First-principles data

According to r²SCAN, Hf6NiAl2 (P-62m) has a volume of the conventional unit cell (9 atoms) of 175.2 Å³ and a volume per atom of 19.47 Å³. According to SevenNet-l3i5+D3(BJ) (machine-learned potential), CdLi2Na4Br8 (I4/mmm) has a volume of the unit cell of 761.4 Å³ and a number of formula units Z of 2. At the GGA-PBE level, Sn3Au3K (Pmmn) shows a unit cell volume (14 atoms) of 354.3 Å³. According to GGA-PBEsol, Pb2SSe (R-3m) has a unit cell volume (hexagonal axes) of 323.1 Å³ and a number of formula units Z of 3. At the r²SCAN+U level, ThMnF6 (Fm-3m) shows a unit cell volume of 658.9 Å³, a number of atoms in the cell of 32 and a volume per atom of 20.59 Å³. According to r²SCAN, Ti3WC4 (Pmm2) has a cell volume V of 85.69 Å³, a number of formula units Z of 1 and a volume per atom of 10.71 Å³. According to GGA-PBEsol, GaNiO3 (P63/mmc) has a unit-cell volume (Z = 2) of 98.55 Å³. At the r²SCAN level, Nb2TaHf3C6 (C2/m) shows a volume of the unit cell of 282.8 Å³, a number of formula units Z of 2 and a volume per atom of 11.78 Å³. According to GFN1-xTB (tight binding), AlB3N4 (Pmm2) (remark: doubtful: it relaxed to a cell whose proportions differ from the given one's by over 8%) has a volume of the unit cell (8 atoms) of 92.14 Å³. According to PET-OMAD-S (machine-learned potential), Ga4InP3As2 (Imm2) has a unit cell volume of 442.7 Å³ and a number of formula units Z of 2. According to r²SCAN, Sb3AsSe6 (R3) has a unit-cell volume (hexagonal axes) of 1025 Å³ and a number of atoms in the cell of 30. According to r²SCAN, W2TeSe3 (R3m) has a cell volume V (hexagonal axes) of 840.2 Å³ and a number of formula units Z of 6. At the r²SCAN level, Fr2LuAgBr6 (Fm-3m) shows a unit cell volume of 1412 Å³ and a number of formula units Z of 4. According to r²SCAN, NbGa2O5 (Pna21) has a unit-cell volume (64 atoms) of 754.6 Å³. According to HSE, CsMgCuSe2 (Cmme) has a unit cell volume (Z = 4) of 591.9 Å³ and a volume per atom of 29.59 Å³. At the r²SCAN+rVV10 level, PdAc2Sb2Te2 (P4mm) shows a unit-cell volume of 214.5 Å³, a number of formula units Z of 1 and a volume per atom of 30.65 Å³. According to r²SCAN, PtScGe (P-6m2) has a cell volume of 103.8 Å³ and a number of formula units Z of 2. At the PET-OMat-S (machine-learned potential) level, HgSc3NaSb2As2 (Cmm2) shows a volume of the unit cell (18 atoms) of 549.1 Å³. At the r²SCAN level, Al2(BO3)F3 (R32) shows a conventional cell volume (hexagonal axes, 27 atoms) of 234.4 Å³. According to LDA, Sc3C2 (P-3m1) has a unit cell volume of 78.25 Å³ and a number of formula units Z of 1. At the r²SCAN level, MoO3 (molybdic anhydride) (Pna21) shows a volume of the conventional unit cell of 217.1 Å³ and a number of atoms in the cell of 16. At the r²SCAN+rVV10 level, Y2PtNi (P4/mmm) shows a cell volume of 79.73 Å³ and a number of atoms in the cell of 4. According to MEAM (force field), Ti (titanium) (Fm-3m) has a unit cell volume (4 atoms) of 70.60 Å³ and a volume per atom of 17.65 Å³. According to r²SCAN, ScTl2KF6 (Fm-3m) has a unit-cell volume (40 atoms) of 728.8 Å³.